We ran r²SCAN on La2ZnRhO6 (P21/c) and found that its net moment is 1.0 μB/formula unit.